First-principles data

Compound; Symmetry; System; Method; Result
Pd4Pt5Cu2; C2/m, no. 12; Cu 2p core electrons, reference: copper, in space group 225; r²SCAN; "binding energy with respect to EF 931.77 eV; core-level shift (CLS) -0.93 eV; initial-state contribution to the binding energy shift -0.95 eV; screening contribution to the core-level shift 0.02 eV"
AgCuGaF6; C2/c; -; r²SCAN; "average on-site force constant of Ag 55 N/m; average on-site force constant of Cu 224 N/m; average on-site force constant of Ga 357 N/m; average on-site force constant of F 123 N/m"
YFeW2O8; P-1, no. 2; -; r2SCAN+U; "largest phonon frequency in the Brillouin zone 903 cm-1; maximum longitudinal phonon frequency at the Gamma point 903 cm-1; mean phonon frequency 365 cm-1; Debye temp. (from avg. phonon frequency) 700 K; largest phonon band gap 0 cm-1; E_ZPE 67.9 meV per atom"
Mn4O3(SO4); P1, no. 1; -; r2SCAN+U; "site magnetic moment (max.) 4.01 μ_B; magnetisation μ0M 0.00 T"
TlSbBr6; C2/c, no. 15; -; r2SCAN+rVV10; "principal component of the electric field gradient at the thallium site -3.41 ×10²¹ V/m²; Tl quadrupolar asymmetry parameter ηQ 0.24; principal component of the electric field gradient at the antimony site -2.08 ×10²¹ V/m²; Sb quadrupolar asymmetry parameter ηQ 0.67; absolute value of eQV_zz/h at the antimony nucleus 27.3 MHz; frequency of the uppermost Sb NQR line 7.64 MHz"
Cr3MnAl2; P4/mmm, no. 123; -; r²SCAN; atomic volume 13.3 Å³/atom
Cs6AlAs3; P21/m, no. 11; -; r2SCAN+rVV10; "principal component of the electric field gradient at the aluminum site 4.73 ×10²¹ V/m²; Al quadrupolar asymmetry parameter ηQ 0.12; absolute value of eQV_zz/h at the aluminum nucleus 16.8 MHz; frequency of the uppermost Al NQR line 5.01 MHz"
CuScSe2; P3m1, no. 156; -; r2SCAN shifted to the HSE06 gap; "long-wavelength index of refraction 3.00; clamped-ion dielectric permittivity ε(∞) 9.02; index of refraction n for 589 nm light 3.65; long-wavelength refractive-index anisotropy 0.011; Δn at 589 nm 0.046; lowest photon energy with direct absorption coefficient α_dir ≥ 1 μm⁻¹ 2.25 eV"
LaAl4; Imma; -; r²SCAN; atomic volume 20.9 Å³/atom
Li2IrCl6; R-3; -; r2SCAN+rVV10; bulk modulus K 20 GPa
Ag3NbSe2S2; Cmm2, no. 35; H interstitial; r2SCAN+rVV10 with HSE06 band edges; "E(+/0) - E_VBM 1.05 eV; E_CBM - E(+/0) 1.23 eV; E(0/-) - E_VBM 1.35 eV; E_CBM - E(0/-) 0.93 eV"
PbSn4O9; C2, no. 5; -; r²SCAN; formation energy from the elements -1.60 eV per atom